SevenNet-l3i5 (machine-learned potential) gives orthorhombic EuCuAuGe$_2$ (F222, orthorhombic) a mixing energy relative to EuCu$_2$Ge$_2$ and EuAu$_2$Ge$_2$ in the I4/mmm structure of 6.278 meV per atom.